When B39C28H33 glass (density 1.824 g/cm³) is calculated with r2SCAN with HSE06's shift (remark: a learned potential made the glass; this method failed a lab check: refractive index), the optical constant n at 633 nm is 2.474. When SnO2–In2O3–GeO2 glass (59.3 mol% SnO2, 23.5 mol% In2O3, 17.3 mol% GeO2) is calculated with r2SCAN with HSE06's shift (remark: a learned potential made the glass), the optical constant n at 633 nm is 2.041. We ran r2SCAN with HSE06's shift on H44Si56 glass (density 2.072 g/cm³) (remark: a learned potential made the glass; this method failed a lab check: refractive index) and found that its optical constant n at 633 nm is 3.311. When In2O3–SnO2–SiO2 glass (31.6 mol% In2O3, 44.7 mol% SnO2, 23.7 mol% SiO2) is calculated with r2SCAN with HSE06's shift (remark: a learned potential made the glass), the optical constant n at 633 nm is 1.971. When amorphous Si66N34 at 2.445 g/cm³ is calculated with r2SCAN with HSE06's shift (remark: a learned potential made the glass; this method failed a lab check: refractive index), the optical constant n at 633 nm is 3.186. We ran r2SCAN with HSE06's shift on ZnO-In2O3 glass (molar ratio 70.1:29.9) (remark: a learned potential made the glass) and found that its optical constant n at 633 nm is 2.177. We ran r2SCAN with HSE06's shift on B52C38Si10 glass (density 2.845 g/cm³) (remark: a learned potential made the glass; this method failed a lab check: refractive index) and found that its optical constant n at 633 nm is 3.274. When In2O3-SnO2 glass (molar ratio 38.9:61.1) is calculated with r2SCAN with HSE06's shift (remark: a learned potential made the glass), the optical constant n at 633 nm is 2.106. When B69H25Si6 glass (density 1.876 g/cm³) is calculated with r2SCAN with HSE06's shift (remark: a learned potential made the glass; this method failed a lab check: refractive index), the optical constant n at 633 nm is 2.830. When amorphous Zn44In35Si21 oxide is calculated with r2SCAN with HSE06's shift (remark: a learned potential made the glass), the optical constant n at 633 nm is 1.927. When amorphous Ga65In27Zn8 oxide is calculated with r2SCAN with HSE06's shift (remark: a learned potential made the glass), the optical constant n at 633 nm is 1.973. When ZnO–Ga2O3–Al2O3 glass (57.1 mol% ZnO, 25.7 mol% Ga2O3, 17.1 mol% Al2O3) is calculated with r2SCAN with HSE06's shift (remark: a learned potential made the glass), the optical constant n at 633 nm is 1.859.